compound; space group; case; method; result
NbIr; P4/mmm, #123; +0.8% biaxial strain in the (110) plane; r²SCAN; lowest optical phonon at the zone centre (negative if imaginary) 142.1 cm⁻¹
TaNbW6; Cmmm, #65; -; r²SCAN; volume 16.3 Å³ per atom
PbZr2O2; I4/mmm, #139; interstitial C atom (C(i)); r²SCAN; "binding energy of one added C atom -0.87 eV; volume that one added C atom takes up 12.3 Å³; change of the cell's net moment with one C atom added 0.64 μB"
CuS2F; C222_1, #20; -; HSE06 + spin-orbit coupling; "undoped Seebeck coefficient (c, 300 K) -15 μV/K; undoped Seebeck coefficient (c, 600 K) -30 μV/K; undoped Seebeck coefficient (c, 900 K) -44 μV/K"